Computed values

When In5Sn2Bi5 (space group C2/m) is calculated with r2SCAN+rVV10, the volume per atom is 28.8 Å3/atom.
We ran r2SCAN+rVV10 on BiSe2 (space group C2/m) (at a temperature of 600 K) and found that its median mean free path (MFP) of heat-conducting phonons is 10 nm, its median phonon group velocity (heat-carrying modes) is 1.5 km s⁻¹ and its κ-weighted median phonon relaxation time is 6.6 ps.
We ran r2SCAN on Y2Pd4ZnAl3 (space group P-4m2) and found that its zz component of the Y electric-field-gradient tensor in its principal axis system is 3.21 ×10²¹ V/m², its (V_xx − V_yy)/V_zz at the Y site is 0.21, its zz component of the Zn electric-field-gradient tensor in its principal axis system is -0.50 ×10²¹ V/m², its (V_xx − V_yy)/V_zz at the Zn site is 0.00, its magnitude of the Zn quadrupole coupling constant is 1.46 MHz and its highest Zn NQR frequency is 0.438 MHz.
When a SrZnO2(10-10) slab (space group P3121) (11.4 Å thick) is calculated with r2SCAN, the surface electron affinity is 2.06 eV.
When Zn2CoTa2O8 (space group C2/c) is calculated with r2SCAN+U, the K_0 is 153 GPa.
When Ti2ZnN (space group R-3m) is calculated with r2SCAN, the density of states at the Fermi level is 0.61 per eV per atom.
We ran r2SCAN on NdY2ZrCr6Mn2Al6C6 (space group Cm) and found that its density ρ is 5.36 g/cc, its formation energy with respect to competing phases is 35 meV atom⁻¹ and its D(E_F) is 0.38 per eV per atom.
We ran GAM on Hf substituting for Sc (next to 5 Sb and 1 Te) in Sc4Sb3Te (space group Cmmm) (1 in 16) and found that its DOS near E_F (about ±0.4 eV) is 0.404 states/eV per atom.
We ran WC on Cd2Hg3ZnS6 (space group Cm) and found that its volume per atom is 24.6 Å3/atom.
When diffusion of interstitial He in bcc Nb is calculated with r2SCAN, the 3D migration barrier is 0.09 eV.
When C18H12F4 (space group P-1) is calculated with r2SCAN+rVV10, the electron occupation of the 2p subshell per carbon atom is 2.7, the barycentre of the filled part of the C 2p band referenced to the valence band edge E_v is -5.74 eV, the electron occupation of the 1s subshell per hydrogen atom is 0.7, the barycentre of the filled part of the H 1s band referenced to the valence band edge E_v is -6.66 eV, the electron occupation of the 2p subshell per fluorine atom is 5.1 and the barycentre of the filled part of the F 2p band referenced to the valence band edge E_v is -7.02 eV.
We ran r2SCAN+U+rVV10 on Cs2CrVBr6 (space group C2/m) and found that its density-of-states mass of conduction electrons is 18 m0, its effective density of states for electrons at T = 300 K is 1.9e+21 cm^-3, its splitting between the lowest CB and the next like-spin CB is 1.46 eV, its hole effective mass is 9.7 m0, its effective hole mass for density of states calculations is 7.6 m0 and its effective density of states at the valence band edge at 300 K is 5.3e+20 cm^-3.
We ran MACE-MPA-0+D3(BJ) (machine-learned potential) on SrCa5Ga4P8 (space group C2) and found that its K_0 is 60 GPa.
When Ni-diopside (CaNiSi2O6) is calculated with r2SCAN+U, the rms displacement u_rms of Ca along [100] at T = 298 K is 0.099 angstrom, the square root of the b-axis mean-square displacement of Ca at 298 K is 0.075 angstrom, the root-mean-square displacement of calcium along the c axis at 298 K is 0.083 angstrom, the rms displacement u_rms of Ni along [100] at T = 298 K is 0.067 angstrom, the square root of the b-axis mean-square displacement of Ni at 298 K is 0.067 angstrom and the root-mean-square displacement of nickel along the c axis at 298 K is 0.064 angstrom.
We ran r2SCAN+rVV10 on LaCrSb3 (space group Pbcm) and found that its C44 is 42.5 GPa, its C55 is 42.0 GPa and its C66 is 27.3 GPa.
We ran r2SCAN on NaCaAsO4 (space group I-4) and found that its density ρ is 2.767 g/cc, its average nearest-neighbor distance ⟨d_NN⟩ is 1.858 angstrom, its unit-cell parameter a is 4.865 angstrom, its lattice constant c is 10.24 angstrom and its mean bond length between the Ca site and its 4 nearest neighbours is 2.229 angstrom.